- orthorhombic Li4CuNBrCl [Imm2, no. 44], -1% (010) biaxial strain: DSH calculated band gap 3.77 eV
- hexagonal Ag2SnV3S6 [P-62m, no. 189]: r2SCAN largest sphere-integrated spin magnetisation 0.56 Bohr magnetons
- monoclinic HfTi4Bi [C2/m, no. 12]: r2SCAN g(EF) 0.64 per eV per atom
- rhombohedral KZn2(BO3)Cl2 [R32, no. 155], electron carriers: r2SCAN + SOC Seebeck coefficient at 300 K and a carrier concentration of 1e+18 cm⁻³ -405 uV/K, Seebeck coefficient at 300 K and a carrier concentration of 1e+19 cm⁻³ -214 uV/K, Seebeck coefficient at 300 K and a carrier concentration of 1e+20 cm⁻³ -69 uV/K
- Ti2InC MAX phase, -2.25% strain along the [0001] axis, no transverse cell relaxation: r2SCAN lowest ω_opt(Γ) (< 0 if imaginary) 72.50 cm^-1
- trigonal RbLiUCl6 [P-31c, no. 163]: r2SCAN+U volume magnetization μ0M 0.080 T
- tetragonal PaBO4 [I41/a, no. 88]: HSE06 calculated band gap 3.88 eV
- rhombohedral Ga2Al2P3Sb [R3m, no. 160], strained +6.75% in shear between [0001] and [1-100]: HSE06 lowest ω_opt(Γ) (< 0 if imaginary) 50.49 cm^-1
- Sr2MgH6 [P-3m1], (10-10) surface, ending in H over Sr, from the bulk band edges: r2SCAN surface electron affinity (EA) -0.09 eV
- cubic Cs2RbIrBr6 [Fm-3m, no. 225]: r2SCAN+rVV10 distance to the convex hull 34 meV/atom, cohesive energy (E_coh) 3.25 eV per atom, crystallographic density Dx 4.76 g cm⁻³, formation energy with SOC -1.365 eV per atom
- cubic V6WGe [Pm-3, no. 200]: r2SCAN germanium 4p occupation number per atom 3.2, DOS-weighted average of E − EF over occupied Ge 4p states -3.71 eV
- monoclinic Ca3Fe2TiO8 [P21, no. 4]: r2SCAN+U electron effective mass 6.80 m_0